Calculations on FeGeS [Pmn2₁, No. 31] with DFT (r2SCAN) yield a R(58.4 nm) from TDDFT of 23.0 %, a R(30.4 nm) from TDDFT of 0.41 %, an attenuation length at a wavelength of 58.4 nm from time-dependent DFT of 11.2 nm and an attenuation length at a wavelength of 30.4 nm from time-dependent DFT of 43.6 nm.